DFT results

r²SCAN+rVV10 gives ZrIr₃(110) on an Au(110) substrate, lattice match 4 an ideal work of separation of 4.10 J m-2, a minimum distance across the interface d_min of 2.78 angstrom and a contact potential difference Φ(ZrIr₃) − Φ(Au) of -1.05 eV.
r2SCAN gives Au₈In₃ (C2/m, no. 12) an imaginary part of the interband dielectric function at 3 eV of 7.1 and an imaginary part of the interband dielectric function at 5 eV of 4.4.
r2SCAN predicts that a random alloy of Zr1.25Sc3.75Si3 (P63/mcm) has a formation energy per atom of -0.81 eV/atom.
r2SCAN predicts that Bi10Mo3O24 (C2) has a highest longitudinal piezoelectric constant e of 0.41 C/m², a maximum longitudinal piezoelectric coefficient d_33* of 3.9 pC/N, a largest shear piezoelectric modulus d of 8.9 pC/N, an abs(d_h) of 3.6 pC/N, a maximum g_33 over all directions of 13.8 mV m/N and a (k_t²)_max of 0.6 %.
LAK predicts that CaGeHIn (P3m1, no. 156) has an average electron effective mass of 0.33 m0.
r²SCAN+U gives AgCr₃O₈ (C2/m, no. 12) a stiffness coefficient c11 of 91.8 GPa, a stiffness coefficient c12 of 49.7 GPa, a stiffness coefficient c13 of 27.6 GPa, a stiffness coefficient c22 of 179 GPa, a stiffness coefficient c23 of 47.8 GPa and a stiffness coefficient c33 of 60.7 GPa.
r²SCAN+rVV10 with HSE06 band edges predicts that Pm-3m Sr3BiN(110) on Fd-3m Si(110), fit 4 has a valence band step from Si to Sr₃BiN of 0.256 eV and a conduction band step from Si to Sr₃BiN of -0.135 eV.
r²SCAN+rVV10 gives Na₂Te(110) on a TiO₂(101) (I4₁/amd) substrate an ideal work of separation of 0.70 J m-2, a minimum distance across the interface d_min of 2.22 angstrom and an interfacial dipole shift of -0.72 eV.
r2SCAN gives NiRu3 (Fm-3m) a cell volume per atom of 13.3 A^3/atom.
HSE06+D3 gives C₁₄H₁₂F₄At₂N₂ (P2₁/c, no. 14) a calculated band gap E_g of 4.15 eV.
r2SCAN gives a TiSi/InAlP₂(110) Schottky contact an interface energy of 0.77 J m-2.
r2SCAN predicts that lithium lutetium silicate (LiLuSiO₄) (Pnma, no. 62) has a vibrational Helmholtz energy A_vib at 50 K of 78 meV/atom, a vibrational Helmholtz energy A_vib at 100 K of 76 meV/atom, a vibrational Helmholtz energy A_vib at 200 K of 68 meV/atom, a vibrational Helmholtz energy A_vib at 298 K of 53 meV/atom, a vibrational Helmholtz energy A_vib at 600 K of -28 meV/atom and a vibrational Helmholtz energy A_vib at 1000 K of -188 meV/atom.
HSE06 gives the (201̄) face of ordered AgGaTe₀.₅S₁.₅ (C2, no. 5) (top layer Ag, then S, from the bulk band edges) a surface electron affinity (EA) of 4.05 eV.
r²SCAN+U+rVV10 shifted to the HSE06 gap predicts that Cl₆CrNiTl (P312, no. 149) has a refractive index at 589 nm (E ⊥ c) of 1.99 and a RI at 589 nm (along c) of 2.01.
r2SCAN predicts that SrPt2Zn3 (P6/mmm) (+1.12% shear strain between [11-20] and [1-100]) has a calculated band gap E_g of 0.00 eV.
r2SCAN gives AlPtTa (F4̄3m, no. 216) (evaluated at temperature T = 600 K) a median mean free path of heat-carrying phonons of 76 nm, a median phonon group velocity (heat-carrying modes) of 2.3 km/s and a median τ_ph (heat carriers) of 32 ps.